MgCd5S3Te3 in P3m1, #156 (cell parameters taken from MgZn5S3Te3) was studied in r2SCAN, where its nearest-neighbor distance averaged over all atoms equals 2.449 angstrom and its avg. NN distance at the Cd site (4 neighbors) equals 2.532 angstrom. Nb vacancy in NbS3 in P21/c (site 4e at 0.35 0.64 0.32, in the growth that favours it most) was studied in r2SCAN+rVV10 with HSE06 band edges (remark: further charges may be stable), where its defect formation energy at the valence band maximum (q = 0) equals 0.81 eV.